1. As4 Ca3 Ge2 (P2_1/c), point defect Sn_As, 4e site at (0.49, 0.2, 0.77), most favorable growth conditions for the defect: r2SCAN with HSE06 band edges formation energy (charge +1, Fermi level at VBM) 1.24 eV, formation energy (charge 0, Fermi level at VBM) 1.11 eV, formation energy (charge -1, Fermi level at VBM) 1.60 eV
2. Ga4Sb3As (I-42m), Sb on As's site, in the growth that favours it most: r2SCAN+rVV10 with HSE06 band edges formation energy (charge 0, Fermi level at VBM) -0.03 eV
3. andalusite (Al2SiO5), point defect H_i, in the growth limit that most favours this defect: r2SCAN with HSE06 band edges formation energy (charge +1, Fermi level at VBM) -2.30 eV, formation energy (charge 0, Fermi level at VBM) 2.96 eV, formation energy (charge -1, Fermi level at VBM) 6.64 eV
4. iridium sulfide (Ir2S3) (Pbcn), vanadium replacing Ir, in the growth limit that most favours this defect: r2SCAN with HSE06 band edges formation energy (charge +1, Fermi level at VBM) 0.59 eV, formation energy (charge 0, Fermi level at VBM) 0.63 eV, formation energy (charge -1, Fermi level at VBM) 1.51 eV
5. 15R-ZnS (R3m), interstitial H, in the growth that favours it most: r2SCAN with HSE06 band edges formation energy (charge +1, Fermi level at VBM) 0.45 eV, formation energy (charge 0, Fermi level at VBM) 3.00 eV, formation energy (charge -1, Fermi level at VBM) 4.71 eV
6. BaAgSF (P4/nmm), S on F's site, in the growth that favours it most: r2SCAN with HSE06 band edges (remark: further charges may be stable) formation energy (charge -1, Fermi level at VBM) 3.33 eV
7. CaFe2O4-type SrY2O4, point defect Mg_Y, 4c site (0.08, 0.25, 0.39), most favorable growth conditions for this defect: r2SCAN with HSE06 band edges formation energy (charge +1, Fermi level at VBM) 1.22 eV, formation energy (charge 0, Fermi level at VBM) 1.89 eV, formation energy (charge -1, Fermi level at VBM) 2.98 eV
8. silver magnesium gallium telluride (AgMg2GaTe4) (I-42m), point defect Mg_Ga, in the growth limit that most favours this defect: r2SCAN+rVV10 with HSE06 band edges formation energy (charge 0, Fermi level at VBM) 1.14 eV, formation energy (charge -1, Fermi level at VBM) 1.25 eV
9. CaMg3SiN4 (I41/a), Al on Mg's site, site 16f at 0.03 0.09 0.56, in the growth that favours it most: r2SCAN with HSE06 band edges formation energy (charge +1, Fermi level at VBM) -2.07 eV, formation energy (charge 0, Fermi level at VBM) 1.47 eV, formation energy (charge -1, Fermi level at VBM) 5.29 eV
10. Cd1 Cu2 Ge1 Se3 Te1 (Cm), point defect N_Se, 2a site (0.89, 0, 0.75), most favorable growth conditions for the defect: r2SCAN+rVV10 with HSE06 band edges formation energy (charge 0, Fermi level at VBM) 2.83 eV, formation energy (charge -1, Fermi level at VBM) 2.87 eV
11. LiGaSi2O6 clinopyroxene (C2/c), point defect Ga_Si, in the growth limit that most favours this defect: r2SCAN with HSE06 band edges (remark: The perfect crystal gains by a distortion that a defect or a carrier set off in another calculation, so it is probably unstable at 0 K, and these numbers are for the undistorted form) formation energy (charge 0, Fermi level at VBM) 2.51 eV, formation energy (charge -1, Fermi level at VBM) 3.96 eV
12. Ag1 Ga1 Se4 Si1 (I-4), point defect Sn_Ga, in the growth limit that most favours this defect: r2SCAN+rVV10 with HSE06 band edges formation energy (charge +1, Fermi level at VBM) -0.59 eV, formation energy (charge 0, Fermi level at VBM) 0.79 eV, formation energy (charge -1, Fermi level at VBM) 2.31 eV
13. Ba2 La1 O6 Sb1 (R-3), point defect Si_Sb, in the growth limit that most favours this defect: r2SCAN with HSE06 band edges formation energy (charge 0, Fermi level at VBM) 3.51 eV, formation energy (charge -1, Fermi level at VBM) 5.11 eV
14. aluminum sulfide (Al2S3) (I4_1/amd), point defect Al_S, Wyckoff site 16h, x = 0, y = 0.02, z = 0.41, growth conditions giving the lowest defect formation energy: r2SCAN with HSE06 band edges (remark: further charges may be stable) formation energy (charge +3, Fermi level at VBM) -2.24 eV, formation energy (charge +2, Fermi level at VBM) -0.71 eV, formation energy (charge +1, Fermi level at VBM) 0.78 eV, formation energy (charge -1, Fermi level at VBM) 5.78 eV, formation energy (charge -2, Fermi level at VBM) 8.83 eV, formation energy (charge -3, Fermi level at VBM) 11.85 eV
15. wurtzite InAs (P63mc), Zr on In's site, in the growth that favours it most: r2SCAN+rVV10 with HSE06 band edges formation energy (charge +1, Fermi level at VBM) 1.18 eV, formation energy (charge 0, Fermi level at VBM) 1.64 eV
16. As1 In3 Se6 (P-1), point defect Ge_As, in the growth limit that most favours this defect: r2SCAN+rVV10 with HSE06 band edges (remark: further charges may be stable) formation energy (charge +1, Fermi level at VBM) 0.11 eV, formation energy (charge 0, Fermi level at VBM) 0.76 eV, formation energy (charge -1, Fermi level at VBM) 1.37 eV
17. SrSi7P10 (P1), P on Si's site, site 1a at 0.67 0.38 0.17, in the growth that favours it most: r2SCAN with HSE06 band edges (remark: further charges may be stable) formation energy (charge +1, Fermi level at VBM) -0.11 eV, formation energy (charge 0, Fermi level at VBM) 1.09 eV, formation energy (charge -1, Fermi level at VBM) 2.20 eV
18. Al1 B1 Ba1 F2 O3 (P-62c), point defect Mg_Al, in the growth limit that most favours this defect: r2SCAN with HSE06 band edges formation energy (charge 0, Fermi level at VBM) 1.69 eV, formation energy (charge -1, Fermi level at VBM) 3.90 eV
19. yttrium aluminum garnet (Y3Al5O12), point defect Ru_Y, in the growth limit that most favours this defect: r2SCAN with HSE06 band edges formation energy (charge +1, Fermi level at VBM) -0.20 eV, formation energy (charge 0, Fermi level at VBM) 2.33 eV, formation energy (charge -1, Fermi level at VBM) 6.28 eV, formation energy (charge -2, Fermi level at VBM) 11.54 eV
20. B1 Bi3 O9 Te1 (P6_3), point defect Sn_Bi, in the growth limit that most favours this defect: r2SCAN with HSE06 band edges formation energy (charge 0, Fermi level at VBM) 2.15 eV, formation energy (charge -1, Fermi level at VBM) 4.35 eV
21. Pb5Zr4TiO15 (Cm), Ti vacancy, in the growth that favours it most: r2SCAN with HSE06 band edges (remark: further charges may be stable) formation energy (charge +1, Fermi level at VBM) 3.40 eV, formation energy (charge 0, Fermi level at VBM) 4.02 eV, formation energy (charge -1, Fermi level at VBM) 5.18 eV, formation energy (charge -2, Fermi level at VBM) 6.54 eV, formation energy (charge -4, Fermi level at VBM) 8.03 eV
22. inverse spinel MgGa2O4 (Imma), point defect H_i, in the growth limit that most favours this defect: r2SCAN with HSE06 band edges formation energy (charge +1, Fermi level at VBM) -1.63 eV, formation energy (charge -1, Fermi level at VBM) 6.67 eV
23. Bi2AsS2 (C2/m), N on S's site, site 4i at 0.47 0 0.76, in the growth that favours it most: r2SCAN+rVV10 with HSE06 band edges formation energy (charge 0, Fermi level at VBM) 2.81 eV, formation energy (charge -1, Fermi level at VBM) 2.82 eV
24. 2H-ZnSe, point defect In_Zn, in the growth limit that most favours this defect: r2SCAN with HSE06 band edges (remark: further charges may be stable) formation energy (charge +1, Fermi level at VBM) -1.06 eV, formation energy (charge -1, Fermi level at VBM) 3.94 eV